| Formula | Space group | Functional | Result |
|---|---|---|---|
| BaPd2InAl | P4/nmm | r²SCAN | interband ε2 (0.5 eV) 74; interband ε2 (0.75 eV) 43; interband ε2 (1 eV) 34; interband ε2 (1.25 eV) 27; interband ε2 (1.5 eV) 24; interband ε2 (2 eV) 11 |
| ScAg2Al | Fm-3m | r²SCAN | interband ε2 (3 eV) 13; interband ε2 (5 eV) 8.1 |